Simulation summary

Ba4Te3Se (Pmmm) by r²SCAN+rVV10 → Vzz(Se) 1.56 ×10²¹ V/m², selenium electric field gradient (EFG) asymmetry parameter 0.83